DFT results

r2SCAN meta-GGA run on 3C-SiC (F-43m), Al on Si's site next to B on Si's site finished: association energy (positive means attraction) for (Al(Si)-B(Si))^2- formed from Al(Si)^- + B(Si)^- = -0.48 eV
PBE0 run on beta-Ga2O3 (C2/m), S on O's site next to interstitial Ga (remark: S_O–Ga_i(+3) may not be converged) finished: association energy (positive means attraction) for (S(O)-Ga(i))^3+ formed from S(O)^0 + Ga(i)^3+ = 0.35 eV
r2SCAN meta-GGA run on alpha-quartz silica (P3221), complex of Mg replacing Si and Mg replacing Si (remark: Mg_Si–Mg_Si(-4) may not be converged; Mg_Si–Mg_Si can rearrange into a lower defect) finished: association energy (positive means attraction) for (Mg(Si)-Mg(Si))^4- formed from Mg(Si)^2- + Mg(Si)^2- = -2.74 eV
r2SCAN meta-GGA run on germanium, complex of substitutional Bi and substitutional B finished: association energy (positive means attraction) for (B(Ge)-Bi(Ge))^0 formed from B(Ge)^- + Bi(Ge)^+ = 0.42 eV
r2SCAN meta-GGA run on monoclinic HfO2 (P21/c), La on Hf's site next to interstitial Li finished: association energy (positive means attraction) for (La(Hf)-Li(i))^+ formed from La(Hf)^0 + Li(i)^+ = 0.23 eV, association energy (positive means attraction) for (La(Hf)-Li(i))^0 formed from La(Hf)^- + Li(i)^+ = 0.35 eV
HSE06 hybrid DFT run on bixbyite indium oxide (Ia-3), complex of a F interstitial and Si replacing In (remark: the host may rearrange around Si_In–F_i(+1); Si_In–F_i can rearrange into a lower defect; F_i(+1) can rearrange into a lower defect; F_i can rearrange into a lower defect) finished: association energy (positive means attraction) for Fermi level at the host's own trapped hole's level = 0.92 eV
r2SCAN meta-GGA run on HZO (Pc), complex of Sr replacing Hf and Sr replacing Hf, modeled as an ordered alloy finished: association energy (positive means attraction) for (Sr(Hf)-Sr(Hf))^2- formed from Sr(Hf)^2- + Sr(Hf)^0 = 0.28 eV
HSE06 hybrid DFT run on cadmium telluride, complex of As replacing Te and As replacing Te (remark: the host may rearrange around As_Te(+1)) finished: association energy (positive means attraction) for (As(Te)-As(Te))^2+ formed from As(Te)^+ + As(Te)^+ = 0.77 eV
HSE06 hybrid DFT run on gallium nitride, complex of a N vacancy and P replacing N finished: association energy (positive means attraction) for (P(N)-V(N))^3+ formed from P(N)^0 + V(N)^3+ = 0.29 eV, association energy (positive means attraction) for (P(N)-V(N))^+ formed from P(N)^0 + V(N)^+ = 0.30 eV, association energy (positive means attraction) for (P(N)-V(N))^0 formed from P(N)^0 + V(N)^0 = 0.68 eV, association energy (positive means attraction) for (P(N)-V(N))^- formed from P(N)^0 + V(N)^- = 1.03 eV
HSE06 hybrid DFT run on cuprite cuprous oxide, complex of Na replacing Cu and Mg replacing Cu (remark: the host may rearrange around Mg_Cu–Na_Cu(-1); the host may rearrange around Mg_Cu(-1)) finished: association energy (positive means attraction) for EF at the CBM = 0.73 eV
HSE06 hybrid DFT run on zircon-type hafnium silicate, complex of a Hf vacancy and F replacing O finished: association energy (positive means attraction) for (F(O)-V(Hf))^- formed from F(O)^+ + V(Hf)^2- = 2.07 eV
HSE06 hybrid DFT run on indium phosphide, complex of Se replacing P and C replacing P finished: association energy (positive means attraction) for EF at the VBM = 0.33 eV, association energy (positive means attraction) for EF at midgap = 0.33 eV, association energy (positive means attraction) for EF at the CBM = 0.33 eV, association energy (positive means attraction) for neutral defects = 1.68 eV
HSE06 hybrid DFT run on cubic yttrium oxide (Ia-3), complex of an O interstitial and Ge replacing Y finished: association energy (positive means attraction) for neutral defects = 2.25 eV
HSE06 hybrid DFT run on zinc oxide, complex of a H interstitial and S replacing O finished: association energy (positive means attraction) for EF at midgap = 0.10 eV, association energy (positive means attraction) for EF at the CBM = 0.10 eV, association energy (positive means attraction) for neutral defects = 0.10 eV
PBE0 run on baddeleyite (zirconia), complex of Ca replacing Zr and Al replacing Zr (remark: the host may rearrange around Al_Zr–Ca_Zr(0); the host may rearrange around Ca_Zr(0)) finished: association energy (positive means attraction) for (Al(Zr)-Ca(Zr))^0 formed from Al(Zr)^0 + Ca(Zr)^0 = 1.24 eV
PBE0 run on magnesium oxide, complex of Sc replacing Mg and B replacing Mg finished: association energy (positive means attraction) for (B(Mg)-Sc(Mg))^2+ formed from B(Mg)^+ + Sc(Mg)^+ = 0.11 eV, association energy (positive means attraction) for (B(Mg)-Sc(Mg))^+ formed from B(Mg)^0 + Sc(Mg)^+ = 0.45 eV, association energy (positive means attraction) for (B(Mg)-Sc(Mg))^0 formed from B(Mg)^- + Sc(Mg)^+ = 0.89 eV, association energy (positive means attraction) for (B(Mg)-Sc(Mg))^- formed from B(Mg)^- + Sc(Mg)^0 = 1.30 eV
PBE0 run on InGaZnO4 (P2/m), Al on Ga's site next to Mg on Zn's site, an ordered alloy finished: association energy (positive means attraction) for (Al(Ga)-Mg(Zn))^0 formed from Al(Ga)^0 + Mg(Zn)^0 = 0.01 eV
r2SCAN meta-GGA run on romarchite (tin monoxide), complex of a Sn vacancy and N replacing O finished: association energy (positive means attraction) for (N(O)-V(Sn))^3- formed from N(O)^- + V(Sn)^2- = -1.09 eV
HSE06 hybrid DFT run on 2H-molybdenum disulfide, complex of Ti replacing Mo and Cl replacing S finished: association energy (positive means attraction) for EF at the VBM = 0.80 eV, association energy (positive means attraction) for EF at midgap = 1.43 eV, association energy (positive means attraction) for EF at the CBM = 0.89 eV, association energy (positive means attraction) for neutral defects = 1.69 eV
PBE0 run on hexagonal boron nitride, complex of a N vacancy and a B-on-N antisite defect (remark: B_N–v_N(-2) has rearranged away from the named sites) finished: association energy (positive means attraction) for (B(N)-V(N))^2- formed from B(N)^- + V(N)^- = 0.96 eV
r2SCAN meta-GGA run on gallium arsenide, complex of N replacing As and a Ga-on-As antisite defect finished: association energy (positive means attraction) for (Ga(As)-N(As))^+ formed from Ga(As)^+ + N(As)^0 = 0.24 eV, association energy (positive means attraction) for (Ga(As)-N(As))^0 formed from Ga(As)^0 + N(As)^0 = 0.25 eV, association energy (positive means attraction) for (Ga(As)-N(As))^- formed from Ga(As)^- + N(As)^0 = 0.22 eV, association energy (positive means attraction) for (Ga(As)-N(As))^2- formed from Ga(As)^2- + N(As)^0 = 0.14 eV
r2SCAN meta-GGA run on diamond cubic Si (Fd-3m), Zn on Si's site next to interstitial Fe finished: association energy (positive means attraction) for (Zn(Si)-Fe(i))^0 formed from Zn(Si)^- + Fe(i)^+ = 1.35 eV, association energy (positive means attraction) for (Zn(Si)-Fe(i))^- formed from Zn(Si)^2- + Fe(i)^+ = 1.31 eV
HSE06 hybrid DFT run on zinc-blende SiGe (F-43m), complex of a H interstitial and Sb replacing Si, modeled as an ordered alloy (remark: Sb_Si–H_i can rearrange into a lower defect) finished: association energy (positive means attraction) for (Sb(Si)-H(i))^2+ formed from Sb(Si)^+ + H(i)^+ = -0.41 eV
r2SCAN meta-GGA run on α-alumina, complex of an Al vacancy and Cl replacing O (remark: Cl_O–v_Al can rearrange into a lower defect; v_Al can rearrange into a lower defect) finished: association energy (positive means attraction) for (Cl(O)-V(Al))^+ formed from Cl(O)^+ + V(Al)^0 = 2.97 eV, association energy (positive means attraction) for (Cl(O)-V(Al))^0 formed from Cl(O)^+ + V(Al)^- = 3.12 eV, association energy (positive means attraction) for (Cl(O)-V(Al))^- formed from Cl(O)^+ + V(Al)^2- = 3.12 eV, association energy (positive means attraction) for (Cl(O)-V(Al))^2- formed from Cl(O)^+ + V(Al)^3- = 3.00 eV